Computed values

Q: What does r2SCAN+U give for FeNbO3F (space group P21/m)?
A: The nearest neighbours (Nb–O) is 1.78 Å, the nearest neighbours (Fe–O) is 1.95 Å and the nearest neighbours (Nb–F) is 2.13 Å.

Q: What does r2SCAN give for V3Mn8In (space group P3m1, trigonal)?
A: The net magnetic moment is 0.00 μB/atom.

Task: estimate the r2SCAN with HSE06 band edges result for the point defect V_Bi in AgBiSCl2 (space group Cmcm, orthorhombic) (growth conditions most conducive to defect formation).
Answer: formation energy with Fermi level at valence band top (charge +1) 2.00 eV, formation energy with Fermi level at valence band top (charge -1) 2.98 eV, formation energy with Fermi level at valence band top (charge -2) 3.35 eV and formation energy with Fermi level at valence band top (charge -3) 3.87 eV

Q: What does HSEsol give for Sr7CdGa16Te16Se16 (space group P2, monoclinic)?
A: The net magnetic moment is 0.00 μB/atom.

Task: estimate the r2SCAN+rVV10 result for the (130) surface of Cu2GaTe3 (space group Imm2).
Answer: surface energy 0.57 J/m2

Q: What does r2SCAN+rVV10 give for the tetragonal Sn(101)/cubic BP(110) interface?
A: The shortest distance across is 2.35 Å and the interface dipole is -1.51 eV.

Task: estimate the r2SCAN result for Ni5P (space group C2/m, monoclinic).
Answer: field gradient Vzz (P) 1.75 ×10²¹ V/m² and field gradient's asymmetry (P) 0.70

Q: What does PBEsol give for BaRhCu2 (space group R3m, rhombohedral)?
A: The lowest optical phonon at the zone centre (negative if imaginary) is 41.66 cm⁻¹, the resistivity from phonons at 300 K (in the basal plane) is 9.611 μΩ cm, the resistivity from phonons at 300 K (along c) is 51.84 μΩ cm, the electron-phonon coupling constant λ is 0.211 and the electrons' mean free path at 300 K is 12.23 nm.

Q: What does r2SCAN give for V_Zn-mediated Cu_Zn diffusion in ZnS (space group F-43m, cubic) (zinc-blende, q = -3) (remark: The guest and the vacancy have formal charges of one sign, so they may repel, and be kept together only by the definition)?
A: The migration barrier (in all three dimensions) is 1.19 eV and the top of the highest hop in which the guest moves is 1.04 eV.

Q: What does r2SCAN give for MoCrAs3 (space group C2/m, monoclinic)?
A: The mean Bader charge (Mo) is 0.71 e, the mean Bader charge (Cr) is 0.90 e and the mean Bader charge (As) is -0.54 e.

Q: What does r2SCAN+rVV10 give for Sr3GdSb3 (space group Cc)?
A: The energy above hull is 0.0 meV/atom, the cohesive energy is 3.94 eV/atom, the density is 5.60 g/cm³ and the formation energy with spin-orbit coupling is -1.302 eV/atom.

Q: What does r2SCAN give for Ca7H12Cl2 (space group P-6, hexagonal)?
A: The elastic constant (C11) is 96.1 GPa, the elastic constant (C12) is 25.3 GPa, the elastic constant (C13) is 23.9 GPa, the elastic constant (C33) is 104 GPa and the elastic constant (C44) is 38.2 GPa.